First-principles data

SrGa2Al6 in P4/mmm; r²SCAN; energy above hull (E_hull) 73 meV per atom; cohesive energy of the solid 3.39 eV per atom; DOS at EF 0.37 per eV per atom; unrenormalized Sommerfeld coefficient γ0 7.74 mJ/(mol K²); calculated density 3.82 g/cm3
ScRh6Sn4 in P-6m2; r²SCAN; energy above hull (E_hull) 151 meV per atom; cohesive energy of the solid 4.99 eV per atom; DOS at EF 0.38 per eV per atom; unrenormalized Sommerfeld coefficient γ0 10.0 mJ/(mol K²); calculated density 9.66 g/cm3; formation energy per atom including spin-orbit coupling -0.467 eV per atom
Cu9Au2Zn in P4/mmm, no. 123; r²SCAN; energy above hull (E_hull) 9 meV per atom; cohesive energy of the solid 3.66 eV per atom; DOS at EF 0.28 per eV per atom; unrenormalized Sommerfeld coefficient γ0 8.0 mJ/(mol K²); calculated density 11.26 g/cm3; formation energy per atom including spin-orbit coupling -0.054 eV per atom
La2Ni4ZnAs3 in P-4m2, no. 115; r²SCAN; energy above hull (E_hull) 46 meV per atom; cohesive energy of the solid 4.50 eV per atom; DOS at EF 0.56 per eV per atom; unrenormalized Sommerfeld coefficient γ0 13.1 mJ/(mol K²); calculated density 7.92 g/cm3